In2Ga2TeSe3 (Fmm2) by DFT (PBEsol) => conventional cell volume 821.4 Å³, number of formula units Z 4
TaMoRhPt (Pmmm) by DFT (r2SCAN) => conventional cell volume 61.40 Å³, number of atoms in the cell 4, volume per atom 15.35 Å³
Fe2IrRh6 (C2/m) by CHGNet 0.3.0 (machine-learned potential) => conventional cell volume 249.4 Å³, number of atoms in the cell 18
HfCuGe2 (P4/nmm) by DFT (r2SCAN) => conventional cell volume 129.0 Å³, number of formula units Z 2
TiGeRuO6 (Pc) by DFT (r2SCAN) => conventional cell volume 722.9 Å³, number of formula units Z 8
KNa2As (Fm-3m) by DFT (r2SCAN) => conventional cell volume 392.2 Å³, number of formula units Z 4
Cu2Se3 (C2/m) by r²SCAN+rVV10 => conventional cell volume 397.8 Å³, number of formula units Z 4
PdNi3 (I4/mmm) by r²SCAN+rVV10 => conventional cell volume 185.7 Å³, number of atoms in the cell 16
TaCl4 (C2/m) by optB88-vdW => conventional cell volume 489.8 Å³, number of atoms in the cell 20
Ag2HgGeTe2Se2 (C2) by MACE-MPA-0 (machine-learned potential) => conventional cell volume (Z = 2) 486.7 Å³, volume per atom 30.42 Å³
LiAgSe (F-43m) by HSEsol => conventional cell volume (Z = 4) 232.9 Å³
Mn2AsCl (P-3m1) by r²SCAN+U+rVV10 => conventional cell volume (Z = 2) 169.6 Å³
WOBr4 (I4) by rev-vdW-DF2 => conventional cell volume 314.0 Å³, number of formula units Z 2
TmCuPb (F-43m) by DFT (r2SCAN) => conventional cell volume (12 atoms) 268.2 Å³
Zr2Si (I4/mcm) by PET-OMat-S (machine-learned potential) => conventional cell volume (Z = 4) 233.7 Å³
CdAg6Al (P4/mmm) by rev-vdW-DF2 => conventional cell volume 138.6 Å³, number of atoms in the cell 8